DFT results

Hf$_2$ZrNiPd$_3$As$_4$ in #6 by HSE06+SOC -> thermopower S (undoped, T = 300 K) -3 μV/K, thermopower S (undoped, T = 600 K) -4 μV/K, thermopower S (undoped, T = 900 K) -4 μV/K
Cu$_2$HgSiTe$_2$S$_2$ in #5 by r2SCAN+SOC (remark: The undoped crystal's own electrons and holes change the coefficient by 10 μV/K or more up to 10¹⁸ per cm³ at 600 K and up to 10¹⁹ at 900 K, and the second set's often at heavier doping and lower temperature too. Those values, of which some even have their sign reversed, hang on the gap, and on giving electrons and holes the same relaxation time. r2SCAN usually makes a gap too narrow. HSE06 gives these bands a gap of 0.96 eV) -> Seebeck coefficient along the most conductive principal axis at 600 K without doping -80 μV/K, Seebeck coefficient along the most conductive principal axis at 900 K without doping -181 μV/K, thermoelectric power of the undoped crystal along its second-best conducting axis at 300 K -396 μV/K, thermoelectric power of the undoped crystal along its second-best conducting axis at 600 K -228 μV/K, thermoelectric power of the undoped crystal along its second-best conducting axis at 900 K -139 μV/K
YNbPd2Sn2 in Pmn21 by r2SCAN+SOC (remark: The undoped crystal's own electrons and holes change the coefficient by 10 μV/K or more up to 10¹⁹ per cm³ at 600 K and up to 10²⁰ at 900 K, and the second set's often at heavier doping and lower temperature too. Those values, of which some even have their sign reversed, hang on the gap, and on giving electrons and holes the same relaxation time. HSE06 gives these bands a gap of 0.54 eV) -> intrinsic c-axis thermopower at 300 K -274 μV/K, intrinsic c-axis thermopower at 600 K -196 μV/K, intrinsic c-axis thermopower at 900 K -152 μV/K
SrInAsO in P63mc by r2SCAN+SOC -> thermopower S (undoped, T = 900 K) -408 μV/K
Zr2Pd2AlBi in I-42d by r2SCAN+SOC (remark: The undoped crystal's own electrons and holes change the coefficient by 10 μV/K or more up to 10¹⁹ per cm³ at 600 K and up to 10²⁰ at 900 K, and the second set's often at heavier doping and lower temperature too. Those values, of which some even have their sign reversed, hang on the gap, and on giving electrons and holes the same relaxation time. HSE06 gives these bands a gap of 0.68 eV) -> thermopower S (undoped, a direction, 300 K) -472 μV/K, thermopower S (undoped, a direction, 600 K) -239 μV/K, thermopower S (undoped, a direction, 900 K) -195 μV/K, intrinsic c-axis thermopower at 300 K -280 μV/K, intrinsic c-axis thermopower at 600 K -290 μV/K, intrinsic c-axis thermopower at 900 K -240 μV/K
Ba$_3$MgGe$_2$ (barium magnesium germanide) in #72 by HSE06+SOC -> thermopower S (undoped, a direction, 300 K) -368 μV/K, thermopower S (undoped, a direction, 600 K) -242 μV/K, thermopower S (undoped, a direction, 900 K) -191 μV/K, thermoelectric power of the undoped crystal parallel to the b axis at 300 K -106 μV/K, thermoelectric power of the undoped crystal parallel to the b axis at 600 K -117 μV/K, thermoelectric power of the undoped crystal parallel to the b axis at 900 K -144 μV/K
Pd$_5$ZnSe (palladium zinc selenide) in #123 by HSE06+SOC -> thermopower S (undoped, T = 300 K) 12 μV/K, thermopower S (undoped, T = 600 K) 24 μV/K, thermopower S (undoped, T = 900 K) 34 μV/K
delafossite CuInO$_2$ by HSE06+SOC -> thermopower S (undoped, a direction, 900 K) -476 μV/K, intrinsic c-axis thermopower at 900 K -878 μV/K
Ag$_5$(PO$_4$)Se in #129 by r2SCAN+SOC (remark: The undoped crystal's own electrons and holes change the coefficient by 10 μV/K or more up to 10¹⁸ per cm³ at 600 K and up to 10¹⁹ at 900 K, and the second set's often at heavier doping and lower temperature too. Those values hang on the gap, and on giving electrons and holes the same relaxation time. r2SCAN usually makes a gap too narrow. HSE06 gives these bands a gap of 1.34 eV) -> thermopower S (undoped, T = 600 K) -148 μV/K, thermopower S (undoped, T = 900 K) -91 μV/K
TiP-type HfP by r2SCAN+SOC (remark: The undoped crystal's own electrons and holes change the coefficient by 10 μV/K or more up to 10²¹ per cm³ at 300 K, up to 10²¹ at 600 K and up to 10²¹ at 900 K, and the second set's often at heavier doping and lower temperature too. Those values, of which some even have their sign reversed, hang on the overlap, and on giving electrons and holes the same relaxation time. r2SCAN can close a real gap) -> thermopower S (undoped, a direction, 300 K) -13 μV/K, thermopower S (undoped, a direction, 600 K) -20 μV/K, thermopower S (undoped, a direction, 900 K) -20 μV/K, intrinsic c-axis thermopower at 300 K -32 μV/K, intrinsic c-axis thermopower at 600 K -52 μV/K, intrinsic c-axis thermopower at 900 K -59 μV/K
PtSnSe (platinum tin selenide) in #29 by HSE06+SOC -> thermopower S (undoped, T = 600 K) -196 μV/K, thermopower S (undoped, T = 900 K) -120 μV/K
In$_2$F$_3$ (indium fluoride) in #12 by HSE06+SOC -> Seebeck coefficient along the most conductive principal axis at 900 K without doping 18 μV/K, thermoelectric power of the undoped crystal along its second-best conducting axis at 900 K -274 μV/K, Seebeck coeff. (intrinsic, 3rd most conductive direction, 900 K) -707 μV/K
YAsOSe2 in P4/nmm by r2SCAN+SOC (remark: The undoped crystal's own electrons and holes change the coefficient by 10 μV/K or more up to 10¹⁸ per cm³ at 300 K, up to 10¹⁹ at 600 K and up to 10²⁰ at 900 K, and the second set's often at heavier doping and lower temperature too. Those values, of which some even have their sign reversed, hang on the gap, and on giving electrons and holes the same relaxation time. r2SCAN usually makes a gap too narrow) -> thermopower S (undoped, T = 900 K) -58 μV/K
AgInZrS4 in Imma by HSE06+SOC -> thermopower S (undoped, T = 900 K) -292 μV/K
TmAuGe (thulium gold germanide) in #186 by r2SCAN+SOC (remark: The undoped crystal's own electrons and holes change the coefficient by 10 μV/K or more up to 10²⁰ per cm³ at 300 K, up to 10²⁰ at 600 K and up to 10²⁰ at 900 K, and the second set's often at heavier doping and lower temperature too. Those values, of which some even have their sign reversed, hang on the overlap, and on giving electrons and holes the same relaxation time. r2SCAN can close a real gap) -> thermopower S (undoped, a direction, 300 K) -37 μV/K, thermopower S (undoped, a direction, 600 K) -33 μV/K, thermopower S (undoped, a direction, 900 K) -24 μV/K, intrinsic c-axis thermopower at 300 K -51 μV/K, intrinsic c-axis thermopower at 600 K -65 μV/K, intrinsic c-axis thermopower at 900 K -57 μV/K
IrBi2 in P21/c by r2SCAN+SOC (remark: The undoped crystal's own electrons and holes change the coefficient by 10 μV/K or more up to 10²⁰ per cm³ at 300 K, up to 10²⁰ at 600 K and up to 10²¹ at 900 K, and the second set's often at heavier doping and lower temperature too. Those values, of which some even have their sign reversed, hang on the overlap, and on giving electrons and holes the same relaxation time. HSE06 gives these bands a gap of 0.07 eV) -> Seebeck coefficient along the most conductive principal axis at 300 K without doping 68 μV/K, Seebeck coefficient along the most conductive principal axis at 600 K without doping -33 μV/K, Seebeck coefficient along the most conductive principal axis at 900 K without doping -47 μV/K, thermoelectric power of the undoped crystal along its second-best conducting axis at 300 K -16 μV/K, thermoelectric power of the undoped crystal along its second-best conducting axis at 600 K 53 μV/K, thermoelectric power of the undoped crystal along its second-best conducting axis at 900 K 17 μV/K
alpha-BaCu$_2$S$_2$ by r2SCAN+SOC -> thermopower S (undoped, T = 900 K) -250 μV/K
LaMoN$_3$ (lanthanum molybdenum nitride) in #161 by HSE06+SOC -> thermopower S (undoped, T = 900 K) -213 μV/K
RbPt2Se3 in R-3m by HSE06+SOC -> thermopower S (undoped, a direction, 900 K) -611 μV/K, intrinsic c-axis thermopower at 900 K -605 μV/K
Y2ScN3 in P-3m1 by HSE06+SOC -> thermopower S (undoped, a direction, 600 K) -328 μV/K, thermopower S (undoped, a direction, 900 K) -220 μV/K, intrinsic c-axis thermopower at 600 K -347 μV/K, intrinsic c-axis thermopower at 900 K -244 μV/K
Cu2HgSiTeS3 in Cm by r2SCAN+SOC (remark: The undoped crystal's own electrons and holes change the coefficient by 10 μV/K or more up to 10¹⁸ per cm³ at 600 K and up to 10¹⁹ at 900 K, and the second set's often at heavier doping and lower temperature too. Those values, of which some even have their sign reversed, hang on the gap, and on giving electrons and holes the same relaxation time. r2SCAN usually makes a gap too narrow. HSE06 gives these bands a gap of 1.21 eV) -> Seebeck coeff. (intrinsic, 3rd most conductive direction, 300 K) -687 μV/K, Seebeck coeff. (intrinsic, 3rd most conductive direction, 600 K) -278 μV/K, Seebeck coeff. (intrinsic, 3rd most conductive direction, 900 K) -159 μV/K
Ba$_2$In$_2$O$_5$ (barium indium oxide) in #123 by HSE06+SOC -> thermopower S (undoped, a direction, 900 K) -275 μV/K, intrinsic c-axis thermopower at 900 K -881 μV/K
PbSn$_3$Te$_4$ (lead tin telluride) in #65 by HSE06+SOC -> thermopower S (undoped, a direction, 300 K) 26 μV/K, thermopower S (undoped, a direction, 600 K) 38 μV/K, thermopower S (undoped, a direction, 900 K) 58 μV/K, thermoelectric power of the undoped crystal parallel to the b axis at 300 K 37 μV/K, thermoelectric power of the undoped crystal parallel to the b axis at 600 K 45 μV/K, thermoelectric power of the undoped crystal parallel to the b axis at 900 K 66 μV/K
Y$_2$CF$_2$ in #164 by r2SCAN+SOC (remark: The undoped crystal's own electrons and holes change the coefficient by 10 μV/K or more up to 10¹⁸ per cm³ at 900 K, and the second set's often at heavier doping and lower temperature too. Those values hang on the gap, and on giving electrons and holes the same relaxation time. r2SCAN usually makes a gap too narrow. HSE06 gives these bands a gap of 1.94 eV) -> thermopower S (undoped, T = 900 K) -565 μV/K